First-principles data

cubic CuBr(110)/cubic GaAs(110) interface by HSE06 (remark: not checked against measurements) -> valence band offset of CuBr with respect to GaAs -0.44 eV, conduction band offset of CuBr with respect to GaAs 0.41 eV; vs observed: the interface of GaAs with CuBr: valence band offset 0.85 eV (in size, photoemission), conduction band offset 0.74 eV (in size, photoemission)
NASICON-type RbHf2(PO4)3 by r2SCAN -> Rb root mean square displacement (1D RMSD) at 0 K 0.060 Å, Hf root mean square displacement (1D RMSD) at 0 K 0.028 Å, P root mean square displacement (1D RMSD) at 0 K 0.039 Å, O root mean square displacement (1D RMSD) at 0 K 0.062 Å
YPt2B2C (I4/mmm) by r2SCAN -> second-order elastic constant C11 320 GPa, second-order elastic constant C12 187 GPa, second-order elastic constant C13 137 GPa, second-order elastic constant C33 386 GPa, second-order elastic constant C44 63.9 GPa, second-order elastic constant C66 165 GPa
BaLa2Se4 (Pnma), at 300 K by r2SCAN+rVV10 -> size of cubic forces relative to harmonic forces in per cent for classical thermal motion 19, percent of heat-carrying phonon scattering due to four-phonon processes 8, coherence contribution to lattice thermal conductivity in percent 14